Simulation summary

Formula & Symmetry & Method & Remark & net spin moment [μ_B/atom] \\
\hline
KLiZn(N₃)₄ & I222 & r²SCAN & - & 0.00 \\
TlBiSbTe₂ & R-3m & r2SCAN+rVV10 & - & 0.00 \\
strontium indium nitride (SrInN) & P4/nmm & GGA-PBEsol & - & 0.00 \\
ZnAl2O4 spinel & Fd-3m & r²SCAN & - & 0.00 \\
strontium niobium oxide (Sr₂Nb₅O₉) & P4/mmm & GGA-PBE & - & 0.00 \\
Gd₂InSn intermetallic & I4/mmm & r²SCAN & - & 0.00 \\
AuCOCl & Cmcm & r2SCAN+rVV10 & - & 0.00 \\
bismuth cadmium iodide (Bi₂Cd₃I₁₂) & P622 & r2SCAN+rVV10 & - & 0.00 \\
W₆OsGa intermetallic & Pm-3 & r²SCAN & - & 0.00 \\
La2Cu3Hg6Cd8 & R-3m & r²SCAN & - & 0.00 \\
β-CrO(OH) & Pmn2₁ & r2SCAN+rVV10 & - & 0.00 \\
SrGa₂Sn₂ intermetallic & I4/mmm & r²SCAN & - & 0.00 \\
technetium rhodium hydride (TcRh₂H₂) & I4/mmm & r²SCAN & - & 0.00 \\
Y2MnH6 & Fm-3m & r²SCAN & - & 0.07 \\
aluminum chromium vanadium oxide (Al₃Cr₂V₃O₁₂) & R3 & r2SCAN+U & the magnetic order is undecided & 0.10 \\
V3Ni4Sb4 & I-42m & r2SCAN+rVV10 & the magnetic order is undecided & 0.00 \\